Simulation summary

TaTiNb4Ge4 (space group P4/m); PBEsol; cell volume 162.0 Å³; number of formula units Z 1
zinc-blende GeSn; GFN1-xTB (tight binding); cell volume 226.2 Å³; number of atoms in the cell 8
Ag₃KSe₂ (space group Fd3̄m); r2SCAN; cell volume (96 atoms) 2487 Å³
Cd2BeSeTe2 (space group P3m1); PBE; cell volume (Z = 1) 174.9 Å³
B₃NP₂ (space group Imm2); r2SCAN; cell volume 115.4 Å³; number of atoms in the cell 12
cubic F₂Sr; PBEsol; cell volume 191.9 Å³; number of atoms in the cell 12; volume per atom 15.99 Å³
AgCa₄NaSn₂ (space group R3̄m); r2SCAN; cell volume (hexagonal axes) 673.7 Å³; number of atoms in the cell 24
CuPt-ordered Ga2PAs (space group R3m); WC; cell volume (hexagonal axes) 262.0 Å³; number of atoms in the cell 12
SrNiSi (space group Pnma); r²SCAN+rVV10; cell volume (12 atoms) 260.0 Å³
Mn₂O₉P₂ (space group Pnma); r²SCAN+U; cell volume (52 atoms) 623.0 Å³
C₁₅H₁₆Cl₂N₂Pd (space group P1̄); r²SCAN+rVV10; cell volume 744.5 Å³; number of formula units Z 2
Al₂Nb₂Ru₅Ti (space group P4/mmm); MACE-MPA-0 (machine-learned potential); cell volume (Z = 1) 148.0 Å³